At the r2SCAN+rVV10 level, Immm Rb2PtS2(011) on P63/mmc MoS2(0001) shows a work of separation of 0.385 J/m², a shortest distance across of 3.23 Å and an interface dipole of -1.82 eV.
According to DFT-r2SCAN, Sc2CoSi3 [Cm] has an electrons per atom (filled shells, Sc 3d) of 2.0, a band centre from the Fermi level (filled shells, Sc 3d) of -2.21 eV, an electrons per atom (filled shells, Co 3d) of 8.1, a band centre from the Fermi level (filled shells, Co 3d) of -1.91 eV, an electrons per atom (filled shells, Si 3p) of 3.0 and a band centre from the Fermi level (filled shells, Si 3p) of -3.81 eV.
According to r2SCAN + SOC, valence-band holes in Ca2AsI [R-3m] has a highest power factor over relaxation time (with a coefficient of at least 100 microvolt per K, 300 K) of 4.7 ×10¹⁰ W/(m K² s).
At the r2SCAN with HSE06 band edges level, V_{S} in CoSbS3 [Pnma] (Wyckoff site 4c, atomic coordinates 0.28, 0.25, 0.21) (remark: further charges may be stable) shows an emission width at 300 K (hole capture at charge -1) of 0.22 eV.